Simulation summary

NaSbP₂S₆ in P2₁ by DFT-r2SCAN (remark: signs depend on the cell's orientation) => piezoelectric charge constant (d14) 13.1 pC/N, piezoelectric charge constant (d16) -20.5 pC/N, piezoelectric charge constant (d21) 0.9 pC/N, piezoelectric charge constant (d22) -23.6 pC/N, piezoelectric charge constant (d23) -0.6 pC/N, piezoelectric charge constant (d25) 8.4 pC/N
γ-CaP₂O₆ by DFT-r2SCAN (remark: signs depend on the cell's orientation) => piezoelectric charge constant (d11) -3.0 pC/N, piezoelectric charge constant (d12) 0.9 pC/N, piezoelectric charge constant (d13) 1.7 pC/N, piezoelectric charge constant (d15) -0.5 pC/N, piezoelectric charge constant (d24) 2.8 pC/N, piezoelectric charge constant (d26) 4.3 pC/N
CdZnGe₂As₄ in I-4 by DFT-r2SCAN (remark: signs depend on the cell's orientation) => piezoelectric charge constant (d14) -0.7 pC/N, piezoelectric charge constant (d15) -0.1 pC/N, piezoelectric charge constant (d31) -0.2 pC/N, piezoelectric charge constant (d36) -4.4 pC/N
CuAu-ordered CuInTe2 in P-4m2 by r²SCAN+rVV10 and r²SCAN (remark: signs depend on the cell's orientation) => piezoelectric charge constant (d15) -1.6 pC/N, piezoelectric charge constant (d31) -0.6 pC/N